DFT results

1. NaCuF3 (Pnma): PBEsol+U (remark: doubtful: the run may have ended in a false, metastable or unconverged electronic or spin state) largest local spin magnetic moment μ_spin 0.000 μB
2. WTi2O6 (P-31m): hybrid DFT (HSE06) largest local spin magnetic moment μ_spin 1.195 μB
3. bismuth iron oxide (R-3c, #167): LDA+U largest local spin magnetic moment μ_spin 4.187 μB [observed: BiFeO3 (perovskite, R3c): ordered moment = 3.7 μB (for Fe, neutron diffraction)]
4. Sc2VAlO6 (R3, #146): PBEsol+SOC largest local spin magnetic moment μ_spin 1.731 μB, maximum absolute m_orb over all atomic sites 0.062 μB
5. Ba2SrIrO6 (Fm-3m, #225): r²SCAN+SOC largest local spin magnetic moment μ_spin 1.554 μB, maximum absolute m_orb over all atomic sites 0.037 μB
6. UNI (P4/nmm, #129): vdW-DF2 largest local spin magnetic moment μ_spin 1.988 μB
7. AgCrP2S6 (P2/c), sheet, 1 layer: r²SCAN+rVV10 (remark: not the ground state) largest local spin magnetic moment μ_spin 2.887 μB
8. RbNdS2 (R-3m, #166), +4.5% shear strain between [0001] and [11-20]: PBEsol+SOC (remark: doubtful: the cells may be in different spin or electronic states, so their differences needn't come from the stated change) largest local spin magnetic moment μ_spin 2.868 μB, maximum absolute m_orb over all atomic sites 1.884 μB
9. Sr2NiTeO6 (Immm, #71), spins up-up-down: PBEsol+U largest local spin magnetic moment μ_spin 1.810 μB, energy relative to the FM-initialized state -21.52 meV per Ni atom
10. NiGeO3 (R3c, #161), on the lattice of NiSnO3: hybrid DFT (HSE06) largest local spin magnetic moment μ_spin 1.763 μB
11. CuP2MoSe6 (C2, #5): rev-vdW-DF2 largest local spin magnetic moment μ_spin 2.049 μB
12. Gd2O3, (11-20) film, about 7 Å thick, with Sc for the outermost Gd: DFT-PBEsol largest local spin magnetic moment μ_spin 6.806 μB
13. V2Sn3Se10 (P-3m1, #164): HSE06+D3(BJ) largest local spin magnetic moment μ_spin 1.360 μB
14. LiY2RuO6 (P21/c), on the lattice of LiLa2RuO6: DFT-PBEsol largest local spin magnetic moment μ_spin 1.941 μB
15. MgV2P2O10 (C2/m), -1% uniaxial strain along [010]: DFT-PBEsol largest local spin magnetic moment μ_spin 0.671 μB, elastic strain energy 1.045 meV per atom, uniaxial stress (tension positive) -2.774 GPa
16. NaPuCO5 (P63/mmc, #194): DFT-PBEsol largest local spin magnetic moment μ_spin 2.360 μB
17. RuAlCl6 (R-3m), +2% uniaxial strain along [0001]: DFT (LDA) (remark: not the ground state) largest local spin magnetic moment μ_spin 0.726 μB
18. VF4 (P21/c), spins ferromagnetic: TPSSh largest local spin magnetic moment μ_spin 0.987 μB
19. EuCrO3, thin film exposing the (001) face, about 8 Å thick, with S for the outermost O: hybrid DFT (HSE06) largest local spin magnetic moment μ_spin 6.146 μB
20. scheelite neodymium orthoniobate: PBE0 largest local spin magnetic moment μ_spin 2.826 μB
21. Cd2MnS3 (P63mc, #186): WC (remark: not the ground state) largest local spin magnetic moment μ_spin 4.537 μB
22. C6H16CoN10O8 (P-1, #2): rVV10 largest local spin magnetic moment μ_spin 2.602 μB
23. O (P41212): PBEsol+D3 largest local spin magnetic moment μ_spin 1.000 μB
24. Ag2CoSnS4 (I-4, #82), +0.5% biaxial strain in the (001) plane: r²SCAN+rVV10 largest local spin magnetic moment μ_spin 2.353 μB